| compound | space group | system | functional | result |
|---|---|---|---|---|
| Sr6Bi3P | No. 14 | - | r²SCAN+rVV10 | electron band mass 0.15 m_0 |
| ordered Hf0.5Zr0.5O2 | No. 65 | La_Zr, at the chemical potential limit most favorable to the defect | r²SCAN with HSE06 band edges | E_form at the VBM (q = +1) 3.03 eV; E_form at the VBM (q = 0) 2.95 eV; E_form at the VBM (q = -1) 3.54 eV |
| Zr2Pt2GaAs | No. 122 | - | PET-OMat-S (machine-learned potential) | lowest optical phonon frequency at Γ (imaginary shown as negative) 88.94 1/cm; direction-averaged lattice contribution to the thermal conductivity at 300 K 8.909 W/m-K; κ_lat ⊥ c at 300 K 9.274 W/m-K; lattice thermal conductivity κ_L along c at 300 K 8.179 W/m-K; average lattice thermal conductivity of the isotopically pure crystal at 300 K 9.050 W/m-K |
| LaBiAl2O6 | No. 107 | - | r²SCAN | maximum zone-centre phonon frequency ω_max of the modelled cell 780.6 1/cm |
| C6H11NO4 | C2 | - | r²SCAN+rVV10 | principal component of the electric field gradient at the nitrogen site 2.88 ×10²¹ V/m²; η of the EFG at N 0.63; modulus of the nitrogen nuclear quadrupole coupling e²Qq/h 1.42 MHz; highest pure quadrupole resonance frequency of nitrogen 1.29 MHz |
| delafossite PdCoO2 | R-3m | +2.4% shear strain between [11-20] and [1-100] | r²SCAN | electron-phonon mass enhancement parameter λ 0.061; 300 K electron mean free path 49.06 nm |
| SrAuIn2Ge | No. 107 | - | PBEsol | lowest optical phonon frequency at Γ (imaginary shown as negative) 53.76 1/cm; ab-plane electron-phonon resistivity at 300 K 13.87 μΩ·cm; ρ_ph(300 K) along c 42.91 μΩ·cm; electron-phonon mass enhancement parameter λ 0.323; 300 K electron mean free path 13.32 nm |
| Al3O3(PO4) | No. 160 | - | r²SCAN | highest infrared-active longitudinal optical mode frequency 1275 1/cm |